DFT results

orthorhombic ordered Hf0.75Ti0.25O2 in #21 was studied in MACE-MPA-0+D3(BJ) (machine-learned potential), where its cell volume V equals 322.2 Å³ and its number of atoms in the cell equals 24.